* MgLu2Al7 (space group P-4m2): r²SCAN unit cell volume 197.7 Å³, number of formula units Z 1
* CaPb2F6 (space group P-3): r²SCAN+rVV10 unit cell volume 132.3 Å³, number of atoms in the cell 9
* Fr2RbBiH3F3 (space group Fmm2): PBEsol unit cell volume (40 atoms) 931.6 Å³
* NbRuMo (space group P3m1): r²SCAN+SOC unit cell volume 47.05 Å³, number of formula units Z 1
* mercury(II) bromide iodide (space group Cmc21): r²SCAN+rVV10 unit cell volume (12 atoms) 427.9 Å³
* rhombohedral antimony: PBE unit cell volume (hexagonal axes, 6 atoms) 190.6 Å³
* Co2HfPt2 (space group I4/mmm): PBEsol unit cell volume (10 atoms) 151.8 Å³
* LiInBr4 (space group P3m1): LDA unit cell volume 143.0 Å³, number of atoms in the cell 6
* La4ScTe5 (space group R-3m): r²SCAN+rVV10 unit cell volume (hexagonal axes) 956.4 Å³, number of atoms in the cell 30, volume per atom 31.88 Å³
* Cs2PoS2 (space group Cmc21): r²SCAN+rVV10 unit cell volume (Z = 4) 705.0 Å³
* Mg2HgZnTe4 (space group I-42m): r²SCAN+rVV10 unit cell volume 516.5 Å³, number of formula units Z 2, volume per atom 32.28 Å³
* Ga3Al2As2Sb3 (space group I-4m2): r²SCAN unit cell volume (20 atoms) 529.8 Å³, volume per atom 26.49 Å³
* SnZn5S2Se4 (space group C2/m): PBEsol unit cell volume (24 atoms) 476.4 Å³
* K4ScPu3S8 (space group R-3m): r²SCAN+rVV10 unit cell volume (hexagonal axes) 1236 Å³, number of atoms in the cell 48, volume per atom 25.74 Å³
* LaMnPN (space group P4/nmm): r²SCAN unit cell volume (8 atoms) 152.6 Å³
* AlIn3P3Sb (space group Pm): PBEsol unit cell volume 208.4 Å³, number of formula units Z 1